{"formula": "Y6Si2CI6", "sg": "C2/m, No. 12", "xc": "rev-vdW-DF2", "energy of mixing from Y2CI2 and Y2SiI2 in the R-3m structure [meV/atom]": 23.00}